[r2SCAN meta-GGA] Ag₃N₅O₆ (#36): E(VB) − E(VB−1) = 0.00 eV
[r2SCAN meta-GGA] TaSc₃O₇ (#20): E(VB) − E(VB−1) = 0.14 eV
[r2SCAN+rVV10] C₁₄H₁₄S₂ (#4): E(VB) − E(VB−1) = 0.00 eV
[r2SCAN+rVV10] InCsCl₂F₂ (#123): E(VB) − E(VB−1) = 0.00 eV
[r2SCAN meta-GGA] BiY₃K₄O₈ (#166): E(VB) − E(VB−1) = 1.23 eV
[r2SCAN+rVV10] Re₂BaO₈ (#164): E(VB) − E(VB−1) = 0.00 eV
[r2SCAN meta-GGA] Ti₁₁Ba₄O₂₆ (#1): E(VB) − E(VB−1) = 0.01 eV
[r2SCAN meta-GGA] GeSe₂O₆ (#205): E(VB) − E(VB−1) = 0.00 eV
[r2SCAN+rVV10] HgAgTlS₂ (#12): E(VB) − E(VB−1) = 0.39 eV
[r2SCAN+rVV10] C₁₃H₁₆Ru (#2): E(VB) − E(VB−1) = 0.00 eV
[r2SCAN+rVV10] InBiTl₂Cl₆ (#146): E(VB) − E(VB−1) = 1.34 eV
[r2SCAN+rVV10] CdAg₂SBr₂ (#36): E(VB) − E(VB−1) = 0.14 eV
[r2SCAN+rVV10] Rb₅AtCl₄ (#12): E(VB) − E(VB−1) = 0.43 eV
[r2SCAN+rVV10] AgK₂PS₄ (#2): E(VB) − E(VB−1) = 0.07 eV
[r2SCAN+rVV10] Ca₃Na₂Br₆Cl₂ (#166): E(VB) − E(VB−1) = 0.00 eV
[r2SCAN+rVV10] Ba₃Sb₂ (#167): E(VB) − E(VB−1) = 0.00 eV
[r2SCAN meta-GGA] KSiF₅ (#44): E(VB) − E(VB−1) = 0.44 eV
[r2SCAN meta-GGA] AgSbSiO₅ (#52): E(VB) − E(VB−1) = 0.00 eV
[r2SCAN meta-GGA] Zn₂LiKO₃ (#136): E(VB) − E(VB−1) = 0.00 eV
[r2SCAN+rVV10] WCu₂Te₄ (#121): E(VB) − E(VB−1) = 0.00 eV
[r2SCAN+rVV10] C₁₀H₁₄CdN₄O₄ (#2): E(VB) − E(VB−1) = 0.17 eV
[r2SCAN+rVV10] C10H10BrO5P (P-1): E(VB) − E(VB−1) = 0.23 eV
[r2SCAN+rVV10] InCs₄SbBr₁₂ (#123): E(VB) − E(VB−1) = 0.10 eV
[r2SCAN meta-GGA] K₄P₂O₇ (#194): E(VB) − E(VB−1) = 0.00 eV
[r2SCAN meta-GGA] Cs₃ErAs₂O₈ (#164): E(VB) − E(VB−1) = 0.00 eV
[r2SCAN meta-GGA] LaVO₂(IO₃)₄·H₂O (#4): E(VB) − E(VB−1) = 0.00 eV
[r2SCAN+rVV10] Au₂BaGeTe₂Se₂ (#5): E(VB) − E(VB−1) = 0.84 eV
[r2SCAN meta-GGA] Rh₂InLi₃O₆ (#12): E(VB) − E(VB−1) = 0.01 eV
[r2SCAN+rVV10] CaI₂·2H₂O (#12): E(VB) − E(VB−1) = 0.20 eV
[r2SCAN meta-GGA] CsCuHfS3 (Cmcm): E(VB) − E(VB−1) = 0.31 eV
[r2SCAN meta-GGA] BaCaO₂H₂Cl₂ (#156): E(VB) − E(VB−1) = 0.00 eV
[r2SCAN meta-GGA] RhMnTiSi (#216): E(VB) − E(VB−1) = 0.00 eV